First-principles data

compound	space group	method	me* [m0]
Lu2Cu2O5 (lutetium copper oxide)	Pna2_1	r2SCAN	9.80
Te2SeO7	Pmn2_1	r²SCAN+rVV10	1.40
RaHgBr4 (radium mercury bromide)	I4_1/amd	r²SCAN+rVV10	0.34
In(SH)S	Pmn2_1	r2SCAN	0.22
Sr2Hf7O16	R-3	r2SCAN	2.90
KTlMn2Cl6 (potassium thallium manganese chloride)	C2/c	r²SCAN+U+rVV10	3.30
Na3Ba3Sb2As	P-62m	r²SCAN+rVV10	0.35
MgMnSe2 (magnesium manganese selenide)	Pna2_1	r²SCAN+rVV10	0.49
Rb5US5 (rubidium uranium sulfide)	C2/m	r²SCAN+rVV10	7.20
CsPmIn2Br6 (cesium promethium indium bromide)	R3	r²SCAN+rVV10	1.80
KCu3Se2	P-3m1	HLE17	0.77
Tl4La3CeS8	R-3m	r²SCAN+rVV10	5.80
Sc2AlGaN4 (scandium aluminum gallium nitride)	R3m	LDA	0.36
FrTaN2	Fd-3m	r2SCAN	0.48
KLiV2O6 (potassium lithium vanadium oxide)	C2/c	r2SCAN	7.00
Y(ClO4)3	P6_3/m	r2SCAN	2.30